Computed values

[GFN1-xTB (tight binding)] Ni4GeSi3 (space group Amm2): volume of the unit cell = 214.2 Å³, number of atoms in the cell = 16
[hybrid DFT (HSE06)] Cu2MnGeSe3Te (space group Cm, monoclinic): volume of the unit cell = 385.1 Å³, number of formula units Z = 2, volume per atom = 24.07 Å³
[PET-OMAD-S (machine-learned potential)] Na3BiSe4 (space group Cmmm, orthorhombic): volume of the unit cell = 401.9 Å³, number of atoms in the cell = 16
[DFT-PBEsol] Pb5SnS6 (space group C2/m): volume of the unit cell (24 atoms) = 605.3 Å³
[DFT (r2SCAN)] Th3B2N3 (space group Cmmm, orthorhombic): volume of the unit cell = 231.8 Å³, number of atoms in the cell = 16
[PET-OMAD-S+D3(BJ) (machine-learned potential)] alpha-BeCl2 (space group Ibam): volume of the unit cell = 248.8 Å³, number of atoms in the cell = 12
[DFT (LDA)] AsP (space group R3m, rhombohedral): volume of the unit cell (hexagonal axes, Z = 3) = 107.9 Å³
[DFT (r2SCAN)] Cu2B3N3I2 (space group P321, trigonal): volume of the unit cell = 179.6 Å³, number of formula units Z = 1
[PET-MAD (a learned potential that was trained on r²SCAN), at its own relaxed structure and not DFT's] TaPt3 (space group P2_1/m, monoclinic): volume of the unit cell = 250.1 Å³, number of atoms in the cell = 16, volume per atom = 15.63 Å³
[r²SCAN+D3(BJ)] BiSb5Se9 (space group Cm, monoclinic): volume of the unit cell = 823.1 Å³, number of atoms in the cell = 30, volume per atom = 27.44 Å³
[DFT-PBEsol] YScZr6Cu4 (space group Pmm2, orthorhombic) (remark: doubtful: it relaxed to a cell whose proportions differ from the given one's by over 8%): volume of the unit cell (Z = 1) = 230.1 Å³, volume per atom = 19.18 Å³
[r²SCAN+D4] CuCl3 (space group C2/m, monoclinic): volume of the unit cell (Z = 4) = 349.7 Å³